First-principles data

Formula & Symmetry & Theory & Result \\
\hline
RuC$_{2}$O$_{2}$I$_{2}$ & C2/c & r²SCAN+rVV10 & unit cell volume (Z = 4) 649.9 Å³ \\
LiZrSe2 & P-3m1 & rev-vdW-DF2 & unit cell volume (Z = 1) 80.84 Å³ \\
AlB2-type CrB2 & P6/mmm & PET-OMat-S (machine-learned potential) & unit cell volume 22.67 Å³; number of atoms in the cell 3 \\
KPuO$_{2}$(AsO$_{4}$) & P$\bar{1}$ & DFT-r2SCAN & unit cell volume 319.9 Å³; number of atoms in the cell 18 \\
BaCaSe$_{2}$ & R$\bar{3}$m & r²SCAN-L & unit cell volume (hexagonal axes) 369.7 Å³; number of formula units Z 3 \\
Bi$_{2}$OI$_{4}$ & P$\bar{1}$ & r²SCAN+rVV10 & unit cell volume 519.7 Å³; number of atoms in the cell 14 \\
SrP2Se6 & P-1 & DFT-r2SCAN & unit cell volume (Z = 1) 249.6 Å³ \\
Ni$_{3}$Ga$_{2}$As & Pnma & DFT-r2SCAN & unit cell volume (Z = 4) 319.2 Å³ \\
W$_{2}$SO$_{5}$ & P4mm & DFT-r2SCAN & unit cell volume (8 atoms) 144.0 Å³ \\
LaCu$_{3}$O$_{2}$(CO$_{3}$) & P$\bar{1}$ & r²SCAN+rVV10 & unit cell volume 1021 Å³; number of formula units Z 8 \\
Ti$_{5}$In$_{3}$ & P4/mmm & DFT-r2SCAN & unit cell volume (8 atoms) 150.1 Å³ \\
Pt$_{10}$ZnHgAl$_{4}$ & Immm & DFT-PBEsol & unit cell volume (32 atoms) 472.8 Å³ \\
SnGe3Si2N8 & C2 & PET-MAD-S 1.6 (machine-learned potential) & unit cell volume 314.4 Å³; number of formula units Z 2 \\
Co6Al5Ga3 & Pm & DFT-PBEsol & unit cell volume 176.7 Å³; number of atoms in the cell 14 \\
Ti$_{2}$NiAs & Pmn2$_{1}$ & DFT-PBE & unit cell volume (Z = 2) 120.7 Å³ \\
HfCoGe$_{2}$Si$_{2}$ & R3m & r²SCAN+rVV10 & unit cell volume (hexagonal axes, 18 atoms) 286.7 Å³ \\
CaPdGa$_{2}$Si & I4mm & PET-OMat-S (machine-learned potential) & unit cell volume 191.3 Å³; number of atoms in the cell 10 \\
LaCuOS & P4/nmm & DFT-PBE & unit cell volume 136.6 Å³; number of formula units Z 2 \\
BaEr$_{2}$FeO$_{5}$ & I4/mcm & PBE+U & unit cell volume (36 atoms) 496.4 Å³ \\
Ta2AgAl5 & P4/mmm & r²SCAN+D3(BJ) & unit cell volume (8 atoms) 128.0 Å³ \\
Zr$_{2}$AlC MAX phase & P6$_{3}$/mmc & r²SCAN+SOC & unit cell volume (Z = 2) 139.1 Å³ \\
CaRhAl$_{4}$As$_{2}$ & R$\bar{3}$m & DFT-r2SCAN & unit cell volume (hexagonal axes) 477.4 Å³; number of atoms in the cell 24 \\
MgZn3Se4 & R3m & DFT-r2SCAN & unit cell volume (hexagonal axes) 566.0 Å³; number of formula units Z 3 \\
CuNiAl12 & R-3 & EAM (force field) & unit cell volume (hexagonal axes, Z = 3) 669.5 Å³ \\
ZrTa2Ti3 & P4/mmm & rev-vdW-DF2 & unit cell volume 109.6 Å³; number of formula units Z 1; volume per atom 18.26 Å³ \\
c-ZrO$_{2}$ & - & MACE-MPA-0 (machine-learned potential) & unit cell volume 137.2 Å³; number of atoms in the cell 12 \\
Ta & Fm$\bar{3}$m & revPBE & unit cell volume (4 atoms) 76.37 Å³ \\
Rb$_{2}$In$_{2}$SeS$_{3}$ & Pm & SevenNet-l3i5 (machine-learned potential) & unit cell volume 215.4 Å³; number of formula units Z 1 \\
Ta$_{3}$NbN$_{6}$ & Cmm2 & DFT-r2SCAN & unit cell volume 204.6 Å³; number of formula units Z 2 \\
Ba3Ca3Sb4 & Pmc21 & DFT-r2SCAN & unit cell volume 777.4 Å³; number of formula units Z 2; volume per atom 38.87 Å³ \\
diamond cubic Si & Fd$\bar{3}$m & AM05 & unit cell volume 160.7 Å³; number of atoms in the cell 8 \\
ScTe$_{2}$ & Pa$\bar{3}$ & r²SCAN+rVV10 & unit cell volume (Z = 4) 355.6 Å³; volume per atom 29.63 Å³ \\